DFT results

r2SCAN gives In4PAsSb2 (I-42m, tetragonal) a cell volume V of 496.0 Å³ and a number of atoms in the cell of 16.
SevenNet-0 (machine-learned potential) gives LaScZn4 (P6/mmm, hexagonal) a cell volume V (6 atoms) of 121.0 Å³ and a volume per atom of 20.16 Å³.
r2SCAN+rVV10 predicts that PdTe4 (Pmna) has a cell volume V (10 atoms) of 281.1 Å³ and a volume per atom of 28.11 Å³.
MACE-MPA-0 (machine-learned potential) gives Sr2Sb2O7 (Imma) a cell volume V (44 atoms) of 619.6 Å³ and a volume per atom of 14.08 Å³.
PET-OMAD-S (machine-learned potential) gives ordered K1.75Na0.25O (P-43m, cubic) a cell volume V (12 atoms) of 244.3 Å³.
HSE06 predicts that ordered BeBr0.5Cl1.5 (Pmn21, orthorhombic) has a cell volume V of 336.1 Å³ and a number of atoms in the cell of 12.
r2SCAN predicts that K2CdSnBr6 (R3, rhombohedral) has a cell volume V (hexagonal axes) of 1036 Å³ and a number of atoms in the cell of 30.
LDA gives KLaCu2Sb2 (P-3m1, trigonal) a cell volume V of 151.3 Å³ and a number of formula units Z of 1.
PBEsol predicts that SrCaAu2Al2 (P-3m1, trigonal) has a cell volume V of 138.1 Å³ and a number of atoms in the cell of 6.
r2SCAN+rVV10 gives K2W7S16 (Pc) a cell volume V of 1255 Å³, a number of formula units Z of 2 and a volume per atom of 25.10 Å³.
PET-MAD-S 1.6 (machine-learned potential) gives MoNb4N5 (Immm, orthorhombic) a cell volume V (Z = 2) of 214.3 Å³.
r2SCAN+rVV10 gives TiSe3 (Cmcm) a cell volume V of 366.4 Å³, a number of atoms in the cell of 16 and a volume per atom of 22.90 Å³.
LDA predicts that PtRh2 (P-3m1) has a cell volume V (Z = 1) of 41.32 Å³.
r2SCAN gives BaRu2Sn2 (Fddd, orthorhombic) a cell volume V of 1010 Å³, a number of atoms in the cell of 40 and a volume per atom of 25.24 Å³.
PBE gives CrMoN2 (P-3m1) (remark: doubtful) a cell volume V of 36.51 Å³ and a number of atoms in the cell of 4.
r2SCAN predicts that BaPtAuIn (R3m) has a cell volume V (hexagonal axes, Z = 3) of 320.6 Å³.